| Formula | Symmetry | Theory | Result |
|---|---|---|---|
| Ta5Cu | Cmmm | r2SCAN | V/N 17 Å3/atom |
| Sr3Mn2O7 | I4/mmm | r2SCAN+DMFT at 600 K | spectral weight on magnetic ions normalised to the total at the poorer edge of the DMFT energy gap, assigned 0 if there is no gap or a broad band sets it 61 % |
| SnAlMn₄Ge | P3m1, #156 | r2SCAN | total magnetic moment per atom 0.0 μ_B/atom |
| MgZrO3 | R3c | r2SCAN | shear modulus 89 GPa; modulus of elasticity 226 GPa |